First-principles data

CsCl-type iron monosilicide (FeSi); DFT (PBEsol); mean linear expansion coefficient α at room temperature: 8.935 ppm/°C; Grüneisen coefficient at a temperature of 300 K: 2.039; Cp(300 K): 42.88 J/(mol K); entropy at 298.15 K: 38.64 J/(mol K) [observed: FeSi (P213): linear thermal expansion coefficient = 13 10⁻⁶/K (298 K), heat capacity = 11.6 cal/(mol K) (293 K), standard entropy = 46.02 J/(mol K)]
Ca2MgN2 (P21/c); r2SCAN meta-GGA; phonon contribution to the entropy (T = 50 K): 4.0 J/(mol K); phonon contribution to the entropy (T = 100 K): 20.5 J/(mol K); phonon contribution to the entropy (T = 200 K): 63.0 J/(mol K); phonon contribution to the entropy (T = 298 K): 100.0 J/(mol K); phonon contribution to the entropy (T = 600 K): 178.5 J/(mol K); phonon contribution to the entropy (T = 1000 K): 240.0 J/(mol K)
Mn6ZnGaN2 (Fm-3m, No. 225); r2SCAN meta-GGA; convex hull distance ΔE_hull: 1 meV/atom; cohesion energy: 3.71 eV/atom; DOS at the Fermi level: 0.38 per eV per atom; unrenormalised electronic heat capacity coefficient: 8.9 mJ/(mol K²); crystallographic density Dx: 6.73 g/cc
Y4Fe2InGe4 (C2/m, No. 12); r2SCAN meta-GGA; convex hull distance ΔE_hull: 11 meV/atom; cohesion energy: 4.69 eV/atom; DOS at the Fermi level: 0.38 per eV per atom; unrenormalised electronic heat capacity coefficient: 9.9 mJ/(mol K²); crystallographic density Dx: 6.45 g/cc
a-(ZnO)0.53(SnO2)0.47; r2SCAN+rVV10 (remark: a learned potential made the glass); vibrational entropy at 300 K: 2.57 k_B per atom; energy of zero-point motion: 63.7 meV/atom
ZrCoNiZn (F222); PBEsol+DMFT; electronic specific heat coefficient: 9.040 mJ/(mol K²)
FeNi15Cu4 (P4/mmm, No. 123); r2SCAN meta-GGA; convex hull distance ΔE_hull: 43 meV/atom; cohesion energy: 4.49 eV/atom; DOS at the Fermi level: 0.73 per eV per atom; unrenormalised electronic heat capacity coefficient: 34.6 mJ/(mol K²); crystallographic density Dx: 9.21 g/cc
Y3AgS (Pnma); r2SCAN+rVV10; convex hull distance ΔE_hull: 34 meV/atom; cohesion energy: 4.89 eV/atom; DOS at the Fermi level: 0.56 per eV per atom; unrenormalised electronic heat capacity coefficient: 6.55 mJ/(mol K²); crystallographic density Dx: 5.35 g/cc
full-Heusler NbFe2Ga; DFT (PBEsol); wavenumber of the lowest-lying optical phonon at the Brillouin zone centre (negative if imaginary): 219.4 cm-1; mean linear expansion coefficient α at room temperature: 7.259 ppm/°C; Grüneisen coefficient at a temperature of 300 K: 1.712; Cp(300 K): 91.56 J/(mol K); entropy at 298.15 K: 102.16 J/(mol K)
a-(B2O3)0.45(Al2O3)0.32(Y2O3)0.23; r2SCAN+rVV10 (remark: a learned potential made the glass); vibrational entropy at 300 K: 1.78 k_B per atom; energy of zero-point motion: 102 meV/atom
NbNi2 (C2/m, No. 12); PBEsol+DMFT; electronic specific heat coefficient: 6.183 mJ/(mol K²)
Hf3Mn2Pd (P4/mmm); PBEsol+DMFT; electronic specific heat coefficient: 11.574 mJ/(mol K²)
beta-selenium(IV) oxide (SeO2); r2SCAN+rVV10; phonon contribution to the entropy (T = 50 K): 7.8 J/(mol K); phonon contribution to the entropy (T = 100 K): 21.6 J/(mol K); phonon contribution to the entropy (T = 200 K): 47.7 J/(mol K); phonon contribution to the entropy (T = 298 K): 68.1 J/(mol K); phonon contribution to the entropy (T = 600 K): 112.5 J/(mol K); phonon contribution to the entropy (T = 1000 K): 148.5 J/(mol K) [observed: SeO2 (tetragonal, P42/mbc): standard entropy = 66.7 J/(mol K) (298 K)]
Cs3MnO3 (P-1, No. 2); r2SCAN+U; phonon contribution to the entropy (T = 50 K): 48.3 J/(mol K); phonon contribution to the entropy (T = 100 K): 109.2 J/(mol K); phonon contribution to the entropy (T = 200 K): 194.6 J/(mol K); phonon contribution to the entropy (T = 298 K): 254.1 J/(mol K); phonon contribution to the entropy (T = 600 K): 368.2 J/(mol K); phonon contribution to the entropy (T = 1000 K): 455.7 J/(mol K)
Fe2VGa (P4/mmm, No. 123); r2SCAN meta-GGA; convex hull distance ΔE_hull: 78 meV/atom; cohesion energy: 4.31 eV/atom; DOS at the Fermi level: 0.55 per eV per atom; unrenormalised electronic heat capacity coefficient: 5.20 mJ/(mol K²); crystallographic density Dx: 7.88 g/cc
Cr5Ge3C (P63/mcm), -3.6% uniaxial strain along [0001]; PBEsol+DMFT; electronic specific heat coefficient: 40.284 mJ/(mol K²)
Co2MnSe4 (C2/m); r2SCAN meta-GGA; CV,m at 50 K: 44.1 J/(mol K); CV,m at 100 K: 107.8 J/(mol K); CV,m at 200 K: 152.6 J/(mol K); CV,m at 298 K: 163.8 J/(mol K); CV,m at 600 K: 172.2 J/(mol K); CV,m at 1000 K: 173.6 J/(mol K)
V2Pd9Pt (P4/mmm, No. 123); r2SCAN meta-GGA; convex hull distance ΔE_hull: 40 meV/atom; cohesion energy: 4.54 eV/atom; DOS at the Fermi level: 0.90 per eV per atom; unrenormalised electronic heat capacity coefficient: 25.4 mJ/(mol K²); crystallographic density Dx: 11.83 g/cc; formation energy E_f calculated with spin–orbit coupling (SOC): -0.212 eV/atom
Mo2CuAl3 (P63/mmc, No. 194); PBEsol+DMFT; electronic specific heat coefficient: 9.114 mJ/(mol K²)
Ag2Cu4F9 (C2/c, No. 15); r2SCAN meta-GGA; convex hull distance ΔE_hull: 111 meV/atom; cohesion energy: 3.47 eV/atom; DOS at the Fermi level: 0.34 per eV per atom; unrenormalised electronic heat capacity coefficient: 12.2 mJ/(mol K²); crystallographic density Dx: 5.42 g/cc
a-Si73H27 (at.%, 1.958 g/cm3); r2SCAN+rVV10 (remark: a learned potential made the glass); vibrational entropy at 300 K: 2.06 k_B per atom; energy of zero-point motion: 98.6 meV/atom
MgRuAs (Pnma, No. 62); r2SCAN meta-GGA; convex hull distance ΔE_hull: 56 meV/atom; cohesion energy: 4.09 eV/atom; DOS at the Fermi level: 0.44 per eV per atom; unrenormalised electronic heat capacity coefficient: 3.12 mJ/(mol K²); crystallographic density Dx: 6.89 g/cc
EuLu2S3 (P-3m1, No. 164); r2SCAN meta-GGA; convex hull distance ΔE_hull: 5 meV/atom; cohesion energy: 5.50 eV/atom; DOS at the Fermi level: 0.35 per eV per atom; unrenormalised electronic heat capacity coefficient: 4.92 mJ/(mol K²); crystallographic density Dx: 7.90 g/cc
AsTe2 (P-3m1, No. 164); r2SCAN+rVV10; convex hull distance ΔE_hull: 86 meV/atom; cohesion energy: 2.61 eV/atom; DOS at the Fermi level: 0.58 per eV per atom; unrenormalised electronic heat capacity coefficient: 4.08 mJ/(mol K²); crystallographic density Dx: 6.63 g/cc; formation energy E_f calculated with spin–orbit coupling (SOC): 0.077 eV/atom